According to DFT (r2SCAN), Sc<sub>2</sub>Ge<sub>5</sub> in Pmm2, orthorhombic has an average volume per atom of 20.7 A^3/atom.